Formula; Symmetry; Functional; Absorption cross section per unit volume of a small sphere in water from 400 to 700 nm [μm²/μm³]; Absorption cross section per unit volume of a small sphere in water from 700 to 1350 nm [μm²/μm³]
Ag₃Al; I4/mmm; r²SCAN; 22; 1.8
Ag₆Ga; R-3m; r²SCAN; 30; 1.3
ZrTiCS; P63mc; r²SCAN; 20; 6.3
Sr₂MgRh₄Bi₃; P-4m2; r²SCAN; 26; 6.7